DFT results

formula; space group; case; method; remark; result
Cd2ZnO3; Imm2; CB electrons; r²SCAN with spin–orbit coupling; The undoped crystal's own electrons and holes change the coefficient by 10 μV/K or more up to 10¹⁸ per cm³ at 600 K and up to 10¹⁹ at 900 K, and the second set's often at heavier doping and lower temperature too. Those values hang on the gap, and on giving electrons and holes the same relaxation time. r2SCAN usually makes a gap too narrow. HSE06 gives these bands a gap of 1.25 eV; "Seebeck coefficient at 600 K (doping 1e+18 per cm³) -151 μV/K; Seebeck coefficient at 600 K (doping 1e+19 per cm³) -119 μV/K; Seebeck coefficient at 600 K (doping 1e+20 per cm³) -50 μV/K"
La2O2S; P-3m1; on the lattice of Pr2O2S; r²SCAN+D4; -; calculated band gap 3.53 eV
CaMgSe2; R-3m; Se vacancy defect; r²SCAN with HSE06 band edges; further charges may be stable; "zero phonon line (hole capture at charge +1) 1.69 eV; relaxation energy (hole capture at charge +1) 0.75 eV; mean phonon energy (hole capture at charge +1) 26 meV; lower bound on the Huang Rhys factor (hole capture at charge +1) 29.0; classical barrier to nonradiative capture (hole capture at charge +1) 0.30 eV; emission peak if radiative (hole capture at charge +1) 0.95 eV"
lanthanum monogermanide; P2_1/m; -; r²SCAN+D3(BJ); -; density of states within about 0.4 eV of the Fermi level 0.736 states/eV per atom
C30H24O4P2; P-1; -; r²SCAN+rVV10; -; "electron density of states mass 11 m_e; effective density of conduction states at 300 K 8.6e+20 per cm³; distance to the next conduction band 0.03 eV; hole mass 26 m_e; hole density of states mass 14 m_e; effective density of valence states at 300 K 1.3e+21 per cm³"
SrMgSbBr; R-3m; -; r²SCAN+rVV10; -; mean electron mass 0.35 electron masses
phosphorus(V) sulfide; P-1; -; r²SCAN+rVV10; -; "shear modulus 6 GPa; Young's modulus 15 GPa"
LiLaYC3O9F; P3m1; -; DFT (r2SCAN); -; highest zone-centre vibration of the computed cell 1501 cm⁻¹
Sr2Ni4InAs3; P-4m2; -; DFT (r2SCAN); -; "interband ε2 (3 eV) 6.4; interband ε2 (5 eV) 7.2"
SrTi2Ir2; I4/mmm; -; DFT (r2SCAN); -; "field gradient Vzz (Sr) 3.20 ×10²¹ V/m²; field gradient's asymmetry (Sr) 0.00; quadrupole coupling size (Sr) 23.6 MHz; highest NQR line (Sr) 3.94 MHz; field gradient Vzz (Ti) 4.11 ×10²¹ V/m²; field gradient's asymmetry (Ti) 0.00"
Ta-terminated Ta2B(001) covered by La(001); -; -; r²SCAN+rVV10; -; "work of separation 2.47 J/m²; work of adhesion (at most twice the metal's surface energy) 1.68 J/m²; contact angle 0 degrees; spacing 2.65 Å"
ordered Ga0.4Al0.6N; I4/mmm; strained +3.6% in shear between [110] and [001]; DFT (PBEsol); -; "energy relative to the unstrained cell 9.342 meV/atom; shear stress 9.495 GPa"
ScPdP; P31m; neutral Sc-on-Pd antisite defect, cell size N_atoms = 27; HISS; -; density of states within about 0.4 eV of the Fermi level 0.292 states/eV per atom
Y3Cu2Al7; R-3m; -; DFT (r2SCAN); -; energy of formation -0.54 eV per atom
CdH2SeBr2; Cmc2_1; -; r²SCAN+rVV10; -; "energy above hull 35 meV/atom; cohesive energy 2.44 eV/atom; density 4.34 g/cm³"
LaPt2Si2; P4/nmm; neutral Pt vacancy, site 2a at 0.75 0.25 0, Pt-rich; DFT (r2SCAN); -; "unrelaxed formation energy 2.15 eV; change of net moment 0.0 μB"
KFeCl2F; P4/mmm; -; r²SCAN+U; -; "energy above hull 0.0 meV/atom; density 2.98 g/cm³"
In2Ti2O7; C2/m; -2% biaxial strain in the (001) plane; vdW-DF; -; volume 14.4 Å³ per atom
ordered Ba0.2Sr0.8O; C2/m; valence-band holes; r²SCAN with spin–orbit coupling; -; "Seebeck coefficient at 300 K (doping 1e+18 per cm³) 706 μV/K; Seebeck coefficient at 300 K (doping 1e+19 per cm³) 508 μV/K; Seebeck coefficient at 300 K (doping 1e+20 per cm³) 316 μV/K; Seebeck coefficient at 300 K (doping 1e+21 per cm³) 156 μV/K"
La3Pd3Ga8; Immm; -; DFT (r2SCAN); -; "interband ε2 (3 eV) 14; interband ε2 (5 eV) 8.3"
TlInCuCl2Br2; Cmmm; -; DFT (r2SCAN); doubtful: it includes the strain energy of another functional's geometry; energy relative to the Cmcm order 0.413 meV/atom
Rb2LiPO4; Cmc2_1; -; DFT (r2SCAN); -; mean electron mass 0.47 electron masses
MnFe2; Cmcm; -; DFT (r2SCAN); -; largest spin moment within a sphere 3.51 μB
amorphous Ge8Te80Se12; -; -; r²SCAN with HSE06's shift; a learned potential made the glass; refractive index at 1550 nm 4.500
La3CeNd2N6; C2/m; -; DFT (r2SCAN); -; "reflectance (450 nm) 26 %; reflectance (550 nm) 27 %; reflectance (633 nm) 24 %; reflectance (650 nm) 24 %"
Nb3AuC; Cmcm; -; DFT (r2SCAN); -; "interband ε2 (0.5 eV) 70; interband ε2 (0.75 eV) 51; interband ε2 (1 eV) 39; interband ε2 (1.25 eV) 38; interband ε2 (1.5 eV) 30; interband ε2 (2 eV) 26"
ThRe2Al10; Cmcm; -; DFT (r2SCAN); -; "ratio of the second-greatest to the greatest of the three principal plasma energies 0.85; share of sunlight that a flat surface absorbs 44 %; transmittance of daylight through a film 10 nm thick 13 %; plasmonic quality −ε1/ε2 at 532 nm 0.00; reflectance at 532 nm 59 %; contrast of the reflectance between polarisations at 532 nm 9 points"
YbRh3B2; P6/mmm; -; DFT (r2SCAN); -; "absorption of a small sphere in water (400 to 700 nm) 16 μm²/μm³; absorption of a small sphere in water (700 to 1350 nm) 6.0 μm²/μm³"
Pt2In2O7; Fd-3m; at 300 K; DFT (r2SCAN); -; "median free path (heat carriers) 120 nm; median speed (heat carriers) 3.3 km/s; median lifetime (heat carriers) 39 ps"
Ba2ZrTiO6; Fm-3m; Al-for-Ti substitution; r²SCAN with HSE06 band edges; -; emission width at 300 K (electron capture at charge 0) 0.62 eV
Ac4N2Te2S; C2/m; -; r²SCAN+rVV10 shifted to the HSE06 gap; -; "calculated onset above band gap 0.50 eV; onset of direct absorption at 10 per μm 3.33 eV; direct absorption at 589 nm 3.6 per μm; efficiency of an ideal solar cell 0.5 μm thick by direct absorption 17.5 %"
Zr8RhPd3; P4/mmm; -; DFT (r2SCAN); -; resistivity at 300 K 33.0 μΩ cm